[r²SCAN] Sc2Pd5Al (Pbam): ratio of absorption cross-section to particle volume for a small sphere suspended in water at wavelengths of 400 to 700 nm = 12 μm²/μm³, ratio of absorption cross-section to particle volume for a small sphere suspended in water at wavelengths of 700 to 1350 nm = 4.7 μm²/μm³
[r²SCAN] Sc3PTe2 (C2/m, #12): ratio of absorption cross-section to particle volume for a small sphere suspended in water at wavelengths of 400 to 700 nm = 12 μm²/μm³, ratio of absorption cross-section to particle volume for a small sphere suspended in water at wavelengths of 700 to 1350 nm = 10 μm²/μm³